[r2SCAN with HSE06 band edges] rutile germanium dioxide, germanium monovacancy (V_Ge) (remark: further charges may be stable): structural relaxation energy after a defect of charge -1 captures an electron = 0.47 eV, mean energy of the phonons coupled to electron capture by a center of charge -1 = 66 meV, Huang–Rhys factor (lower bound) for electron capture in the -1 charge state = 7.1, classical electron capture barrier ΔEb (initial charge -1) = 1.46 eV, emission maximum assuming radiative electron capture by a center of charge -1 = 1.66 eV
[HSE06] β-gallium oxide, substitutional titanium on the gallium site (Ti_Ga), 4i site at (0.34, 0, 0.19) (remark: further charges may be stable): relaxation energy E_rel (hole capture, initial charge 0) = 1.00 eV, mean energy of the phonons coupled to hole capture by a centre of charge 0 = 76 meV, lower-bound estimate of the Huang–Rhys parameter S for hole trapping in charge state 0 = 13.3, classical barrier for nonradiative hole capture in charge state 0 = 1.50 eV, emission peak energy for radiative hole capture in charge state 0 = 2.46 eV